Calculated properties

We ran r2SCAN on SrNiCuAu [Pc] (2 + 2 superlattice) and found that its E_f is -0.22 eV per atom.
We ran r²SCAN+rVV10 on BaSrAs2 [P-62m] (at 300 K) and found that its heat-carrier mean free path (median) is 23 nm, its median speed of heat-carrying phonons is 2.0 km s⁻¹ and its median phonon scattering time for heat-carrying modes is 8.6 ps.